Simulation summary

PBEsol predicts that MgCd2SSe2 (space group Cmc21) has a unit cell volume (24 atoms) of 628.4 Å³.
PBEsol gives Yb4H4BrCl3 (space group I4mm) (remark: doubtful: it relaxed to a cell whose proportions differ from the given one's by over 8%) a unit cell volume (24 atoms) of 386.0 Å³.
LDA gives BaSrNiPtPb6 (space group Amm2) a conventional cell volume of 546.8 Å³, a number of atoms in the cell of 20 and a volume per atom of 27.34 Å³.
r2SCAN gives YRh2In (space group Fm-3m) a conventional cell volume of 287.4 Å³, a number of atoms in the cell of 16 and a volume per atom of 17.96 Å³.
r2SCAN+D4 gives strontium phosphide (Sr3P2) (space group C2/m) a unit-cell volume (30 atoms) of 971.3 Å³ and a volume per atom of 32.38 Å³.
PBEsol predicts that YMn3Al3GaO12 (space group R-3) (remark: not the ground state) has a unit-cell volume (hexagonal axes) of 561.5 Å³, a number of atoms in the cell of 60 and a volume per atom of 9.359 Å³.
BLYP predicts that NiCuAl2 (space group P4mm) has a unit cell volume of 55.08 Å³, a number of atoms in the cell of 4 and a volume per atom of 13.77 Å³.
PBE+U gives Sr2LuV3O8 (space group P4mm) a cell volume V (14 atoms) of 181.9 Å³.